P4mm PbTiO3(100) on F-43m TmNiSb(100) / r2SCAN+rVV10 / work of interfacial separation 1.68 J/m² / minimum distance across the interface d_min 1.83 Å / interface dipole potential -0.0991 eV
I4/mmm SrO2(001) on P63mc CdSe(10-10) / r2SCAN+rVV10 / work of interfacial separation 0.44 J/m² / minimum distance across the interface d_min 2.36 Å / interface dipole potential -1.22 eV
Pbca PdSe2(001) on I41/amd BaCu2O2(001) / r2SCAN+rVV10 / work of interfacial separation 0.88 J/m² / minimum distance across the interface d_min 2.39 Å / interface dipole potential 1.39 eV
P63/mmc BN(0001) on F-43m GaP(110) / r2SCAN+rVV10 / work of interfacial separation 0.26 J/m² / minimum distance across the interface d_min 3.40 Å / interface dipole potential -0.24 eV